DFT results

According to r2SCAN, MgTiZn4 (Pmmm) has a magnetic moment of 0.00 μB per atom.
At the r²SCAN+rVV10 level, Cs2TiSe3 (C2/m) shows a magnetic moment of 0.00 μB per atom.
At the r2SCAN level, TiNb2Sn (Ama2) shows a magnetic moment of 0.00 μB per atom.
According to r²SCAN+U, FrK2CrO4 (I-42m) has a magnetic moment of 0.12 μB per atom.
At the PBEsol level, Al5GeP4 (I-4m2) shows a magnetic moment of 0.00 μB per atom.
According to r2SCAN, Ni2Pd4Cu3 (C2/m) has a magnetic moment of 0.23 μB per atom.
According to r2SCAN, NaNi2Al (P63/mmc) has a magnetic moment of 0.00 μB per atom.
At the LDA level, CuSiSO2 (Pmc21) shows a magnetic moment of 0.00 μB per atom.
At the r2SCAN level, MnAu8Zn6 (R-3) shows a magnetic moment of 0.00 μB per atom.
At the r2SCAN level, Co2Cu3 (R-3m) (remark: the magnetic order is undecided) shows a magnetic moment of 0.00 μB per atom.
According to r²SCAN+U, SrLaNiRuO6 (Pc) has a magnetic moment of 0.00 μB per atom.
At the r²SCAN+rVV10 level, rocksalt yttrium arsenide shows a magnetic moment of 0.00 μB per atom.
At the r2SCAN level, HfCuGa (P63mc) shows a magnetic moment of 0.00 μB per atom.
According to PBEsol, Sc2MnIr2NiAl2 (P-4m2) has a magnetic moment of 0.20 μB per atom.
At the r²SCAN+rVV10 level, Bi2HgSe4 (R-3m) shows a magnetic moment of 0.00 μB per atom.
According to r²SCAN+D4, ZnRhTe (P-3m1) has a magnetic moment of 0.00 μB per atom.
According to r2SCAN, BaMnS3 (Pnma) has a magnetic moment of 0.00 μB per atom.
According to r2SCAN, Ti4Mn3Au (P4/mmm) has a magnetic moment of 0.20 μB per atom.
At the r²SCAN+rVV10 level, CaIrBr6 (C2/m) shows a magnetic moment of 0.12 μB per atom.
According to r2SCAN, Na2PaHfSe4 (P2/m) has a magnetic moment of 0.00 μB per atom.
According to r2SCAN, Ti3Rh2IrGa3 (P-62m) has a magnetic moment of 0.06 μB per atom.
According to r2SCAN, Zr5InBi3 (P63/mcm) has a magnetic moment of 0.00 μB per atom.
At the r2SCAN level, CrFe5 (Cmmm) shows a magnetic moment of 1.72 μB per atom.
At the r2SCAN level, FeCo3 (C2/m) shows a magnetic moment of 2.15 μB per atom.